We ran DFT-HSE06 on Sc2Se3 [No. 70] and found that its calculated direct gap Eg^dir is 1.38 eV and its calculated SOC-corrected band gap is 1.22 eV. As measured, it has a band gap of 2.13 eV.
We ran DFT-HSE06 on U2O3Cl4 [No. 12] and found that its calculated direct gap Eg^dir is 3.39 eV.